DFT results

| Formula | Space group | Method | Result |
|---|---|---|---|
| Zn2GeSiAs4 | I-4 | r2SCAN+rVV10, averaged at 300 K | mean hole mass 0.35 mₑ |
| rhombohedral Ge3I2Te2 | R-3m | r2SCAN+rVV10, averaged at 300 K | mean hole mass 0.17 mₑ |
| orthorhombic BGa3O6 | Pna21 | r2SCAN, averaged at 300 K | mean hole mass 4.92 mₑ |
| trigonal AgScTe2 | P3m1 | a calculation of effective masses (r2SCAN on HSE06+D3's structure, without spin-orbit coupling) | mean hole mass 0.29 mₑ; density-of-states mass of the electrons 2.05 mₑ; electron mass in the lightest direction 0.67 mₑ; electron mass in the heaviest direction 0.74 mₑ; electrons' distance to the next band at their edge 1.27 eV; density-of-states mass of the holes 0.58 mₑ |
| TeO2 | P21/c | r2SCAN, averaged at 300 K | mean hole mass 1.24 mₑ |
| tetragonal Bi4I2Ru | I4/m | r2SCAN+rVV10, averaged at 300 K | mean hole mass 3.46 mₑ |
| monoclinic Br2NbO4Ta | Pm | a calculation of effective masses (r2SCAN on HSE06+D3's structure, without spin-orbit coupling) | mean hole mass 2.07 mₑ; density-of-states mass of the electrons 1.54 mₑ; electron mass in the lightest direction 0.35 mₑ; electrons' distance to the next band at their edge 0.52 eV; density-of-states mass of the holes 4.35 mₑ; hole mass in the lightest direction 0.94 mₑ |
| rhombohedral B2InO6Tl | R-3 | a calculation of effective masses (r2SCAN on HSE06's structure, without spin-orbit coupling) | mean hole mass 1.62 mₑ; density-of-states mass of the electrons 0.49 mₑ; electron mass in the lightest direction 0.40 mₑ; electron mass in the heaviest direction 0.78 mₑ; electrons' distance to the next band at their edge 3.98 eV; density-of-states mass of the holes 5.12 mₑ |
| orthorhombic AgNaSe | Pca21 | r2SCAN, averaged at 300 K | mean hole mass 0.80 mₑ |
| orthorhombic AgFeSe2 | Pmc21 | r2SCAN, averaged at 300 K | mean hole mass 0.94 mₑ |
| trigonal As2O21Tl12V4 | P-31m | r2SCAN, averaged at 300 K | mean hole mass 1.16 mₑ |
| LiCrSe2 | R-3m | r2SCAN, averaged at 300 K | mean hole mass 2.13 mₑ |